Simulation summary

Compound  Symmetry  Theory  400–700 nm absorption cross section per volume of a sphere in water in the small-particle limit [μm²/μm³]  700–1350 nm absorption cross section per volume of a sphere in water in the small-particle limit [μm²/μm³]
Ag$_5$LaSr$_4$  #123  r²SCAN  32  12
CuIrScTi  #216  r²SCAN  18  5.9